Computed values

Y3O (space group P6322); r²SCAN; principal EFG component Vzz at the Y site -2.51 ×10²¹ V/m²; Y quadrupolar asymmetry parameter ηQ 0.40; principal EFG component Vzz at the O site -0.28 ×10²¹ V/m²; O quadrupolar asymmetry parameter ηQ 0.00; O quadrupolar coupling magnitude 0.174 MHz; position of the highest-frequency peak in the oxygen NQR spectrum 0.052 MHz
KLiCeS3 (space group No. 11); r²SCAN+rVV10; principal EFG component Vzz at the K site -0.75 ×10²¹ V/m²; K quadrupolar asymmetry parameter ηQ 0.33; K quadrupolar coupling magnitude 1.09 MHz; position of the highest-frequency peak in the potassium NQR spectrum 0.553 MHz; principal EFG component Vzz at the Li site 0.044 ×10²¹ V/m²; Li quadrupolar asymmetry parameter ηQ 0.88
C14H14O2S2 (space group No. 2); r²SCAN+rVV10; principal EFG component Vzz at the O site 14.4 ×10²¹ V/m²; O quadrupolar asymmetry parameter ηQ 0.41; O quadrupolar coupling magnitude 8.89 MHz; position of the highest-frequency peak in the oxygen NQR spectrum 2.59 MHz; principal EFG component Vzz at the S site -27.1 ×10²¹ V/m²; S quadrupolar asymmetry parameter ηQ 0.63
YMg2Zn2 (space group No. 139); r²SCAN; principal EFG component Vzz at the Zn site -2.33 ×10²¹ V/m²; Zn quadrupolar asymmetry parameter ηQ 0.00; Zn quadrupolar coupling magnitude 6.87 MHz; position of the highest-frequency peak in the zinc NQR spectrum 2.06 MHz
ThCr2Si2-type TlCo2Se2; r²SCAN; principal EFG component Vzz at the Se site 7.26 ×10²¹ V/m²; Se quadrupolar asymmetry parameter ηQ 0.77
Lu5Sn3O (space group P63/mcm); r²SCAN; principal EFG component Vzz at the Sn site 10.2 ×10²¹ V/m²; Sn quadrupolar asymmetry parameter ηQ 0.10; principal EFG component Vzz at the O site 1.04 ×10²¹ V/m²; O quadrupolar asymmetry parameter ηQ 0.00; O quadrupolar coupling magnitude 0.643 MHz; position of the highest-frequency peak in the oxygen NQR spectrum 0.193 MHz
Hf3Ga3Al (space group No. 63); r²SCAN; principal EFG component Vzz at the Al site -0.86 ×10²¹ V/m²; Al quadrupolar asymmetry parameter ηQ 0.89; Al quadrupolar coupling magnitude 3.05 MHz; position of the highest-frequency peak in the aluminum NQR spectrum 0.821 MHz
Ba6Sb2AsTe (space group No. 14); r²SCAN+rVV10; principal EFG component Vzz at the Sb site 6.63 ×10²¹ V/m²; Sb quadrupolar asymmetry parameter ηQ 0.94; Sb quadrupolar coupling magnitude 87.1 MHz; position of the highest-frequency peak in the antimony NQR spectrum 23.3 MHz; principal EFG component Vzz at the As site 4.28 ×10²¹ V/m²; As quadrupolar asymmetry parameter ηQ 0.62
ScMnCoGe2 (space group No. 119); r²SCAN; principal EFG component Vzz at the Ge site 4.64 ×10²¹ V/m²; Ge quadrupolar asymmetry parameter ηQ 0.68; Ge quadrupolar coupling magnitude 22.0 MHz; position of the highest-frequency peak in the germanium NQR spectrum 3.53 MHz
C15H12CrN2O2S2 (space group No. 2); r²SCAN+rVV10; principal EFG component Vzz at the Cr site 6.73 ×10²¹ V/m²; Cr quadrupolar asymmetry parameter ηQ 0.33; Cr quadrupolar coupling magnitude 24.4 MHz; position of the highest-frequency peak in the chromium NQR spectrum 12.4 MHz
Fe2SiO4 (space group Pnma); r²SCAN+U; principal EFG component Vzz at the Si site 1.21 ×10²¹ V/m²; Si quadrupolar asymmetry parameter ηQ 0.79
Cd4ZnO5 (space group No. 160); r²SCAN; principal EFG component Vzz at the Zn site -2.38 ×10²¹ V/m²; Zn quadrupolar asymmetry parameter ηQ 0.00; Zn quadrupolar coupling magnitude 7.02 MHz; position of the highest-frequency peak in the zinc NQR spectrum 2.11 MHz
YRhGe (space group Cmcm); r²SCAN; principal EFG component Vzz at the Y site -1.05 ×10²¹ V/m²; Y quadrupolar asymmetry parameter ηQ 0.20; principal EFG component Vzz at the Rh site -4.71 ×10²¹ V/m²; Rh quadrupolar asymmetry parameter ηQ 0.18; principal EFG component Vzz at the Ge site 4.44 ×10²¹ V/m²; Ge quadrupolar asymmetry parameter ηQ 0.67
burnsite (KCu7CdO2(SeO3)2Cl9); r²SCAN+U; principal EFG component Vzz at the K site -1.34 ×10²¹ V/m²; K quadrupolar asymmetry parameter ηQ 0.05; K quadrupolar coupling magnitude 1.96 MHz; position of the highest-frequency peak in the potassium NQR spectrum 0.980 MHz; principal EFG component Vzz at the Cd site 1.60 ×10²¹ V/m²; Cd quadrupolar asymmetry parameter ηQ 0.03
LaCoAl4Si2 (space group No. 123); r²SCAN; principal EFG component Vzz at the La site 6.59 ×10²¹ V/m²; La quadrupolar asymmetry parameter ηQ 0.00; La quadrupolar coupling magnitude 32.8 MHz; position of the highest-frequency peak in the lanthanum NQR spectrum 7.03 MHz; principal EFG component Vzz at the Co site 1.40 ×10²¹ V/m²; Co quadrupolar asymmetry parameter ηQ 0.00
BaAgSb (space group P63/mmc); r²SCAN+rVV10; principal EFG component Vzz at the Sb site -14.8 ×10²¹ V/m²; Sb quadrupolar asymmetry parameter ηQ 0.00; Sb quadrupolar coupling magnitude 194 MHz; position of the highest-frequency peak in the antimony NQR spectrum 58.2 MHz